* SrAt3 (P21/m): r2SCAN+rVV10 energy of formation -1.26 eV/atom
* Ba2VSe5 (Cm): r2SCAN+rVV10 energy of formation -1.44 eV/atom
* HfZr3C2S2 (P3m1): DFT-r2SCAN energy of formation -1.54 eV/atom
* ordered In0.5Ga0.5Bi (C2/m): DFT-r2SCAN (remark: doubtful: it includes the strain energy of another functional's geometry) energy of formation 0.07 eV/atom
* W8Zn (I4/mmm): vdW-DF3-opt1 (remark: doubtful: it includes the strain energy of another functional's geometry) energy of formation 0.14 eV/atom
* Pr3Ga3Ge2O10S3 (P-62c): r2SCAN+D4 energy of formation -2.38 eV/atom
* ScInGaAl3P6 (P3): PET-OMat-S+D3(BJ) (machine-learned potential) energy of formation -0.50 eV/atom
* La2FeVO6 (C2/m): r2SCAN+U energy of formation -3.03 eV/atom
* Sc4AsTe4 (C2/m): DFT (LDA) energy of formation -1.36 eV/atom
* La6Pt5 (C2/m): DFT-r2SCAN energy of formation -1.16 eV/atom
* Mg4PdAu2 (R-3m): PET-OMat-S (machine-learned potential) energy of formation -0.60 eV/atom
* CsAg2P (I41/amd): DFT-r2SCAN energy of formation -0.19 eV/atom
* Sc3MgAu4 (R-3m): DFT-r2SCAN energy of formation -0.82 eV/atom
* Pb6ZnSe7 (I4/mmm): DFT-r2SCAN energy of formation -0.62 eV/atom
* CsInW2O8 (P-3m1): optB88-vdW (remark: doubtful: it includes the strain energy of another functional's geometry) energy of formation -2.27 eV/atom
* CaCd (Fd-3m): DFT (LDA) energy of formation -0.35 eV/atom